Computed values

MgCN$_{2}$ (space group R-3m), ε$_{biax}$ = -1.2% in the (0001) plane by BLYP → electron effective mass 0.93 m_e
ZrVAs (space group I4/mmm) by GGA-PBEsol → formation energy -0.92 eV/atom
Rb2SiI6 (space group P63mc) by HSE → calculated least direct gap 1.07 eV
Mg2Pt3Al (space group P4/mmm) by r²SCAN → lowest plasma frequency of any direction 5.84 eV, highest plasma frequency of any direction 6.22 eV, root-mean-square Fermi velocity 8.76 10⁵ m/s, resistivity times mean free path 14.0 10⁻¹⁶ Ω m², resistivity times mean free path, along the best axis 13.7 10⁻¹⁶ Ω m², resistivity times mean free path, along the worst axis 14.6 10⁻¹⁶ Ω m²